Simulation summary

Q: What does PBEsol give for Ga7P3As3Sb in R3m (+1.2% uniaxial strain along [0001]) (remark: without LO-TO splitting)?
A: The highest phonon wavenumber at q = 0 (without LO–TO splitting) is 358 cm-1.

Task: estimate the PET-OMat-S (machine-learned potential) result for nickel nitride in P6322 (remark: without LO-TO splitting).
Answer: highest phonon wavenumber at q = 0 (without LO–TO splitting) 596 cm-1

Q: What does PET-OMat-S (machine-learned potential) give for TiPtPdZn in I-4m2 (remark: without LO-TO splitting)?
A: The highest phonon wavenumber at q = 0 (without LO–TO splitting) is 231 cm-1.

Task: estimate the r2SCAN result for Heusler Pd2ZrSn (remark: has imaginary modes; without LO-TO splitting).
Answer: highest phonon wavenumber at q = 0 (without LO–TO splitting) 162 cm-1